Computed values

compound	symmetry	method	result
triclinic Bi₇NbAs₈S₂₄	P1	r2SCAN+rVV10	volume of the conventional unit cell (40 atoms) 954.0 Å³
monoclinic Be₂GeSiN₄	Pc	r²SCAN	unit cell volume 140.5 Å³; number of atoms in the cell 16
monoclinic Li₂In₂GeSe₆	Cc	r2SCAN+rVV10	cell volume V 1134 Å³; number of formula units Z 4; volume per atom 25.77 Å³
monoclinic CoPtGeSi	Pm	r²SCAN	cell volume 112.1 Å³; number of atoms in the cell 8
rhombohedral BaPb₂I₆	R-3	vdW-DF-cx	cell volume V (hexagonal axes, 27 atoms) 1203 Å³
cubic NaH	Fm-3m	LDA	cell volume 103.6 Å³; number of atoms in the cell 8
Ca2EuAl3Si3	P63/mmc	PBE+U	unit-cell volume (18 atoms) 410.6 Å³
orthorhombic CsTmCdTe₃	Cmcm	r²SCAN	unit-cell volume (Z = 4) 905.3 Å³